| Formula | Space group | Method | Result |
|---|---|---|---|
| Ni6Ge2Si | #189 | PBEsol | conventional cell volume 101.7 Å³; number of atoms in the cell 9 |
| ZrNb5N6 | #155 | PET-MAD-S 1.6 (machine-learned potential) | conventional cell volume (hexagonal axes, Z = 3) 392.5 Å³ |
| YFeO3 | #221 | PBE | conventional cell volume (Z = 1) 54.09 Å³ |
| Pt3Pb7 | #229 | MACE-MPA-0 (machine-learned potential) | conventional cell volume (40 atoms) 1033 Å³ |
| RuAl2 | #139 | PBEsol | conventional cell volume 82.09 Å³; number of formula units Z 2; volume per atom 13.68 Å³ |
| Eu2CdB2O6 | C2/m | PBE+U | conventional cell volume 283.1 Å³; number of atoms in the cell 22; volume per atom 12.87 Å³ |
| MgHg2Te3 | #119 | PBE+D3 | conventional cell volume (Z = 2) 406.4 Å³; volume per atom 33.87 Å³ |
| ZnPt(CN)4 | P42/mcm | r2SCAN | conventional cell volume (20 atoms) 385.4 Å³; volume per atom 19.27 Å³ |
| TiHg | P4/nmm | r2SCAN | conventional cell volume 75.35 Å³; number of atoms in the cell 4 |
| CsK2Au3C6 | C2/m | r2SCAN | conventional cell volume (24 atoms) 620.8 Å³; volume per atom 25.87 Å³ |
| Al2GeSe | Pmc21 | r2SCAN+rVV10 | conventional cell volume (Z = 2) 188.2 Å³; volume per atom 23.53 Å³ |
| Ge2S3Se | Pm | rev-vdW-DF2 | conventional cell volume 123.5 Å³; number of formula units Z 1; volume per atom 20.59 Å³ |
| HfPtSi | F-43m | RPBE | conventional cell volume 231.6 Å³; number of formula units Z 4 |
| VCrMoMn3 | I4/mmm | SevenNet-l3i5 (machine-learned potential) | conventional cell volume (Z = 4) 291.5 Å³; volume per atom 12.14 Å³ |
| HfZrBi2S2 | #44 | r2SCAN | conventional cell volume 284.1 Å³; number of formula units Z 2 |
| Sr4ZnAu | P4/mmm | r2SCAN | conventional cell volume 229.0 Å³; number of formula units Z 1 |